Computed values

Within r²SCAN, the (111) surface of Heusler Ni2MnGe in Fm-3m (ending in Mn over Ni and, on the other side, ending in Ni over Ge) is found to have a mean E_surf of 1.65 J m⁻² and an average tensile surface stress (τ11 + τ22)/2 of 2.9 N/m.